Calculated properties

With r2SCAN meta-GGA, we obtain for Li3Nd2(BO3)3 in #14 a mean electron effective mass of 3.70 electron masses. With DFT (PBEsol), we obtain for HfZrRh2As2 in #115 a mean electron effective mass of 0.43 electron masses. Calculations on RbTlCl2F2 in #63 with r2SCAN+rVV10 yield a mean electron effective mass of 0.62 electron masses. Calculations on Bi3Ga5O12 in #230 with r2SCAN meta-GGA yield a mean electron effective mass of 2.10 electron masses. Calculations on Li2VWO6 in P1 with r2SCAN+U yield a mean electron effective mass of 3.10 electron masses. With r2SCAN+rVV10, we obtain for Si3CCl8 in P-1 a mean electron effective mass of 1.70 electron masses. With MS0, we obtain for La2Bi4O8BrCl in #139 a mean electron effective mass of 0.28 electron masses. With r2SCAN+rVV10, we obtain for NaPb2PuCl8 in #10 a mean electron effective mass of 10.00 electron masses.